formula, space group, method, result
tetragonal Cl4 Cs2 I2 Pd1, No. 139, r2SCAN+rVV10, conventional cell volume 575.8 Å³; number of atoms in the cell 18
monoclinic F2 Ga2 O5 S1, No. 9, r2SCAN meta-GGA, volume of the conventional unit cell 454.0 Å³; number of atoms in the cell 40; volume per atom 11.35 Å³
MgZr3Ti2, P4/mmm, HSE06 hybrid DFT, cell volume 127.5 Å³; number of formula units Z 1
AgLuTe2, P-3m1, HSE06 hybrid DFT, cell volume 113.2 Å³; number of atoms in the cell 4
monoclinic In1 S2 Sb1 Se1, No. 11, r2SCAN+rVV10, conventional cell volume (Z = 2) 262.5 Å³
cubic intermetallic MoCr3, No. 225, r2SCAN meta-GGA, cell volume V (16 atoms) 215.8 Å³
InSbSe2, I4/mcm, PET-OMAD-S (machine-learned potential), unit cell volume (Z = 4) 423.0 Å³
rhombohedral intermetallic Cd2Zn3Ga3, No. 155, SG4, "unit cell volume (hexagonal axes, 24 atoms) 420.8 Å³; volume per atom 17.53 Å³"